With PBEsol+D3(BJ), we obtain for Sr6SnPbO2 (space group Fm-3m) a formation energy of -1.79 eV per atom.
With r2SCAN+rVV10, we obtain for BaF3O2Ta (space group P4/nmm, #129) a volume of 13.7 Å³ per atom.